Computed values

[r²SCAN] Sc₃NiCu₂Zn₃ (P6̄2m): plasma energy = 4.47 eV, rms Fermi velocity ⟨v_F²⟩^(1/2) = 4.02 ×10⁵ m/s, ρ_0λ product = 11.0 ×10⁻¹⁶ Ω m², lowest Drude plasma frequency = 3.88 eV, largest principal plasma frequency = 5.46 eV, ρ × λ (best axis) = 7.12 ×10⁻¹⁶ Ω m²
[r²SCAN] HfZrRhCu (Amm2): plasma energy = 3.10 eV, rms Fermi velocity ⟨v_F²⟩^(1/2) = 2.76 ×10⁵ m/s, ρ_0λ product = 15.8 ×10⁻¹⁶ Ω m², lowest Drude plasma frequency = 2.97 eV, largest principal plasma frequency = 3.27 eV, ρ × λ (best axis) = 14.6 ×10⁻¹⁶ Ω m²
[r²SCAN] Y₂Mg₂Ni₁₅ (R3̄m): plasma energy = 3.28 eV, rms Fermi velocity ⟨v_F²⟩^(1/2) = 2.60 ×10⁵ m/s, ρ_0λ product = 14.7 ×10⁻¹⁶ Ω m², lowest Drude plasma frequency = 3.13 eV, largest principal plasma frequency = 3.35 eV, ρ × λ (best axis) = 14.6 ×10⁻¹⁶ Ω m²
[r²SCAN] LaIrGa₂Al₄ (P4/mmm): plasma energy = 4.64 eV, rms Fermi velocity ⟨v_F²⟩^(1/2) = 7.24 ×10⁵ m/s, ρ_0λ product = 17.1 ×10⁻¹⁶ Ω m², lowest Drude plasma frequency = 4.03 eV, largest principal plasma frequency = 4.91 eV, ρ × λ (best axis) = 15.2 ×10⁻¹⁶ Ω m²
[r²SCAN] AgPdTe (P4/nmm): plasma energy = 4.46 eV, rms Fermi velocity ⟨v_F²⟩^(1/2) = 5.89 ×10⁵ m/s, ρ_0λ product = 14.7 ×10⁻¹⁶ Ω m², lowest Drude plasma frequency = 4.30 eV, largest principal plasma frequency = 4.54 eV, ρ × λ (best axis) = 14.3 ×10⁻¹⁶ Ω m²
[r²SCAN] CaCuAgSi2 (I-4m2): plasma energy = 5.62 eV, rms Fermi velocity ⟨v_F²⟩^(1/2) = 9.13 ×10⁵ m/s, ρ_0λ product = 14.4 ×10⁻¹⁶ Ω m², lowest Drude plasma frequency = 5.30 eV, largest principal plasma frequency = 6.21 eV, ρ × λ (best axis) = 11.8 ×10⁻¹⁶ Ω m²
[r²SCAN] Ca₃Au₂In₄ (C2/m): plasma energy = 3.72 eV, rms Fermi velocity ⟨v_F²⟩^(1/2) = 5.78 ×10⁵ m/s, ρ_0λ product = 22.2 ×10⁻¹⁶ Ω m², lowest Drude plasma frequency = 2.90 eV, largest principal plasma frequency = 4.23 eV, ρ × λ (best axis) = 17.0 ×10⁻¹⁶ Ω m²
[r²SCAN] Ti5NbRh2 (I4/mmm): plasma energy = 3.62 eV, rms Fermi velocity ⟨v_F²⟩^(1/2) = 3.25 ×10⁵ m/s, ρ_0λ product = 13.6 ×10⁻¹⁶ Ω m², lowest Drude plasma frequency = 3.30 eV, largest principal plasma frequency = 4.20 eV, ρ × λ (best axis) = 9.53 ×10⁻¹⁶ Ω m²
[r²SCAN] ThPd (Pnma): plasma energy = 3.48 eV, rms Fermi velocity ⟨v_F²⟩^(1/2) = 3.67 ×10⁵ m/s, ρ_0λ product = 16.2 ×10⁻¹⁶ Ω m², lowest Drude plasma frequency = 3.13 eV, largest principal plasma frequency = 3.86 eV, ρ × λ (best axis) = 13.4 ×10⁻¹⁶ Ω m²
[r²SCAN] Pd8In2Sb (C2/m): plasma energy = 5.48 eV, rms Fermi velocity ⟨v_F²⟩^(1/2) = 6.67 ×10⁵ m/s, ρ_0λ product = 11.5 ×10⁻¹⁶ Ω m², lowest Drude plasma frequency = 5.28 eV, largest principal plasma frequency = 5.78 eV, ρ × λ (best axis) = 10.9 ×10⁻¹⁶ Ω m²
[r²SCAN] Zr₂TiAgO (P4/mmm): plasma energy = 3.26 eV, rms Fermi velocity ⟨v_F²⟩^(1/2) = 3.34 ×10⁵ m/s, ρ_0λ product = 16.6 ×10⁻¹⁶ Ω m², lowest Drude plasma frequency = 2.52 eV, largest principal plasma frequency = 3.57 eV, ρ × λ (best axis) = 14.5 ×10⁻¹⁶ Ω m²
[r²SCAN] MnCoGe₄ (I4/m): plasma energy = 2.82 eV, rms Fermi velocity ⟨v_F²⟩^(1/2) = 4.56 ×10⁵ m/s, ρ_0λ product = 30.9 ×10⁻¹⁶ Ω m², lowest Drude plasma frequency = 2.71 eV, largest principal plasma frequency = 2.88 eV, ρ × λ (best axis) = 30.1 ×10⁻¹⁶ Ω m²